## Cd4OS3 in Pmn21
r2SCAN meta-GGA results
vibrational entropy at 50 K: 48.0 J/(mol K)
vibrational entropy at 100 K: 109.6 J/(mol K)
vibrational entropy at 200 K: 208.0 J/(mol K)
vibrational entropy at 298 K: 276.8 J/(mol K)
vibrational entropy at 600 K: 409.6 J/(mol K)
vibrational entropy at 1000 K: 509.6 J/(mol K)

## BiMgVO5 in P21/c
r2SCAN meta-GGA results
molar heat capacity at constant volume at 50 K: 27.2 J/(mol K)
molar heat capacity at constant volume at 100 K: 66.4 J/(mol K)
molar heat capacity at constant volume at 200 K: 121.6 J/(mol K)
molar heat capacity at constant volume at 298 K: 150.4 J/(mol K)
molar heat capacity at constant volume at 600 K: 183.2 J/(mol K)
molar heat capacity at constant volume at 1000 K: 192.8 J/(mol K)

## HfNb2Mn in Immm
r2SCAN meta-GGA results
energy above the convex hull: 115 meV atom⁻¹
cohesive energy of the solid: 5.57 eV per atom
electronic density of states at the Fermi level N(EF): 0.71 per eV per atom
bare linear specific-heat coefficient γb: 6.72 mJ/(mol K²)
crystal density: 10.3 g/cc
formation energy with SOC: 0.037 eV per atom

## SrCaPb in Pnma
r2SCAN meta-GGA results
vibrational entropy at 50 K: 26.4 J/(mol K)
vibrational entropy at 100 K: 62.4 J/(mol K)
vibrational entropy at 200 K: 108.9 J/(mol K)
vibrational entropy at 298 K: 137.7 J/(mol K)
vibrational entropy at 600 K: 189.3 J/(mol K)
vibrational entropy at 1000 K: 227.4 J/(mol K)

## ZrTi5O6 in P-62m
PBEsol+DMFT results
linear specific heat coefficient γ: 2.77 mJ/(mol K²)

## shandite-type Ni3In2Se2
PBEsol+DMFT results
linear specific heat coefficient γ: 10.556 mJ/(mol K²)

## Mg2SiGeO6 in R3
DFT (PBEsol) results
entropy at 298.15 K: 125.8 J/(mol K)
n_avg (long-wavelength limit, mean over directions): 1.843
double refraction (ne − no): -0.077

## ZrTa2Si in Cmcm
r2SCAN meta-GGA results
energy above the convex hull: 74 meV atom⁻¹
cohesive energy of the solid: 7.08 eV per atom
electronic density of states at the Fermi level N(EF): 0.55 per eV per atom
bare linear specific-heat coefficient γb: 5.20 mJ/(mol K²)
crystal density: 11.01 g/cc
formation energy with SOC: -0.519 eV per atom

## TiCoGe in P-62m, -3.6% [11-20] uniaxial strain
PBEsol+DMFT results
linear specific heat coefficient γ: 7.791 mJ/(mol K²)

## La6Pt13In4 in Im-3m
r2SCAN meta-GGA results
energy above the convex hull: 22 meV atom⁻¹
cohesive energy of the solid: 5.69 eV per atom
electronic density of states at the Fermi level N(EF): 0.43 per eV per atom
bare linear specific-heat coefficient γb: 23.5 mJ/(mol K²)
crystal density: 12.97 g/cc
formation energy with SOC: -1.002 eV per atom

## TiNbC2 in R-3m
PBEsol+DMFT results
linear specific heat coefficient γ: 3.216 mJ/(mol K²)

## Ca3Cu7Al2 in R-3m
r2SCAN meta-GGA results
energy above the convex hull: 37 meV atom⁻¹
cohesive energy of the solid: 3.58 eV per atom
electronic density of states at the Fermi level N(EF): 0.38 per eV per atom
bare linear specific-heat coefficient γb: 10.7 mJ/(mol K²)
crystal density: 5.19 g/cc

## YTaRu2 in P4/mmm
r2SCAN meta-GGA results
energy above the convex hull: 0.0 meV atom⁻¹
cohesive energy of the solid: 6.63 eV per atom
electronic density of states at the Fermi level N(EF): 0.35 per eV per atom
bare linear specific-heat coefficient γb: 3.28 mJ/(mol K²)
crystal density: 11.15 g/cc
formation energy with SOC: -0.462 eV per atom

## In9SnTe6 in I4/m
r2SCAN+rVV10 results
energy above the convex hull: 91 meV atom⁻¹
cohesive energy of the solid: 2.88 eV per atom
electronic density of states at the Fermi level N(EF): 0.28 per eV per atom
bare linear specific-heat coefficient γb: 10.6 mJ/(mol K²)
crystal density: 6.64 g/cc
formation energy with SOC: -0.232 eV per atom

## cotunnite-type PbBr2 in Pnma
PET-OMAD-S (machine-learned potential) results
wavenumber of the lowest-lying optical phonon at the Brillouin zone centre (negative if imaginary): 14.51 1/cm
direction-averaged CLTE at 300 K: 31.91 ×10⁻⁶ K⁻¹
Gruneisen gamma at 300 K: 1.344
Cp at 300 K: 76.68 J/(mol K)
entropy at 298.15 K: 159.78 J/(mol K)
experiment: heat capacity 80.1 J/(mol K) (298 K), standard entropy 161.5 J/(mol K) (orthorhombic, 298 K)

## Rb3LiHg2F9 in P-3m1
r2SCAN meta-GGA results
energy above the convex hull: 0.0 meV atom⁻¹
cohesive energy of the solid: 3.16 eV per atom
electronic density of states at the Fermi level N(EF): 0.16 per eV per atom
bare linear specific-heat coefficient γb: 5.5 mJ/(mol K²)
crystal density: 5.73 g/cc
formation energy with SOC: -2.314 eV per atom

## Ti4TaFe in C2/m
r2SCAN meta-GGA results
energy above the convex hull: 70 meV atom⁻¹
cohesive energy of the solid: 5.23 eV per atom
electronic density of states at the Fermi level N(EF): 0.89 per eV per atom
bare linear specific-heat coefficient γb: 12.60 mJ/(mol K²)
crystal density: 7.52 g/cc
formation energy with SOC: -0.011 eV per atom

## Ca2Ni2In in Cmmm
r2SCAN meta-GGA results
energy above the convex hull: 72 meV atom⁻¹
cohesive energy of the solid: 3.41 eV per atom
electronic density of states at the Fermi level N(EF): 0.64 per eV per atom
bare linear specific-heat coefficient γb: 7.55 mJ/(mol K²)
crystal density: 4.85 g/cc

## Ni5Pb in R32, on the lattice of Pd5Pb
PBEsol+DMFT results
linear specific heat coefficient γ: 77.22 mJ/(mol K²)

## NbPt2 in Immm
DFT (PBEsol) results
wavenumber of the lowest-lying optical phonon at the Brillouin zone centre (negative if imaginary): 107.7 1/cm
direction-averaged CLTE at 300 K: 7.504 ×10⁻⁶ K⁻¹
Gruneisen gamma at 300 K: 2.381
Cp at 300 K: 73.98 J/(mol K)
entropy at 298.15 K: 109.23 J/(mol K)

## Mo4Cr2Ge3C3 in C2/c
r2SCAN meta-GGA results
energy above the convex hull: 75 meV atom⁻¹
cohesive energy of the solid: 5.38 eV per atom
electronic density of states at the Fermi level N(EF): 0.55 per eV per atom
bare linear specific-heat coefficient γb: 15.6 mJ/(mol K²)
crystal density: 8.03 g/cc

## Na3Tl3RuO8 in C2/m
r2SCAN meta-GGA results
energy above the convex hull: 21 meV atom⁻¹
cohesive energy of the solid: 3.77 eV per atom
electronic density of states at the Fermi level N(EF): 0.06 per eV per atom
bare linear specific-heat coefficient γb: 2.2 mJ/(mol K²)
crystal density: 7.20 g/cc
formation energy with SOC: -1.182 eV per atom

## Ti2Ge2N in P63/mmc
r2SCAN, harmonic results
ratio of the frequencies just above and just below the lowest phonon gap in r2SCAN (1 for a gapless spectrum): 1.34
zero-point energy (r2SCAN): 49.7 meV atom⁻¹
S_vib(298 K, r2SCAN): 129.0 J/(mol K)

## ScZrZn4 in F-43m
r2SCAN meta-GGA results
energy above the convex hull: 39 meV atom⁻¹
cohesive energy of the solid: 2.95 eV per atom
electronic density of states at the Fermi level N(EF): 0.57 per eV per atom
bare linear specific-heat coefficient γb: 7.98 mJ/(mol K²)
crystal density: 6.63 g/cc